Simulation summary

CaMg2CdTe3Se in Fmm2 by PBEsol => total energy with respect to the Immm-ordered phase 17.05 meV/atom